Computed values

Eu2LiO4Sm in Pnma, europium-151 Mössbauer spectra
functional: r2SCAN
average isomer shift relative to EuF3: -10.7 mm/s